First-principles data

## Sr4AuHg3 (space group No. 25)
HSE06 results
cell volume (Z = 1): 267.6 Å³